{"compound": "LaRhGe", "space_group": "Pnma", "method": "r2SCAN", "net magnetic moment [μB per formula unit]": 0.00}
{"compound": "Ag3Zn2SbO6", "space_group": "C2/m", "method": "r²SCAN+rVV10", "net magnetic moment [μB per formula unit]": 0.00}
{"compound": "AuAs2P", "space_group": "I-42d", "method": "r²SCAN+rVV10", "net magnetic moment [μB per formula unit]": 0.00}
{"compound": "Cu16Zn8Sn7GeTe7Se24S", "space_group": "Cm", "method": "HSEsol", "net magnetic moment [μB per formula unit]": 0.00}
{"compound": "Sc4PtSi4", "space_group": "C2/m", "method": "r2SCAN", "net magnetic moment [μB per formula unit]": 0.00}
{"compound": "Ce8Pt2HfO20", "space_group": "C2", "method": "r²SCAN+U", "net magnetic moment [μB per formula unit]": 0.00}
{"compound": "Cu3Ir3S8", "space_group": "R-3m", "method": "r2SCAN", "net magnetic moment [μB per formula unit]": 0.00}
{"compound": "KBePO4", "space_group": "P63", "method": "r2SCAN", "net magnetic moment [μB per formula unit]": 0.00}
{"compound": "Ca(O2)2 (calcium superoxide)", "space_group": "I4/mcm", "method": "r²SCAN+U+rVV10", "net magnetic moment [μB per formula unit]": 0.00}
{"compound": "Cs2ThBr6", "space_group": "Fm-3m", "method": "PBE", "net magnetic moment [μB per formula unit]": 0.00}
{"compound": "CaGeTe2", "space_group": "Pm", "method": "r²SCAN+rVV10", "net magnetic moment [μB per formula unit]": 0.00}
{"compound": "NaMnPO5", "space_group": "P-1", "method": "HSE06", "net magnetic moment [μB per formula unit]": 0.00}
{"compound": "ZnMn2Te4", "space_group": "Fd-3m", "method": "PBEsol", "net magnetic moment [μB per formula unit]": 7.79}
{"compound": "Sr2BeO3", "space_group": "Cmce", "method": "r2SCAN", "net magnetic moment [μB per formula unit]": 0.00}
{"compound": "MgMnRhPt", "space_group": "F-43m", "method": "HSEsol", "net magnetic moment [μB per formula unit]": 4.79}
{"compound": "perovskite calcium zirconium sulfide", "space_group": "Pnma", "method": "r2SCAN", "net magnetic moment [μB per formula unit]": 0.00}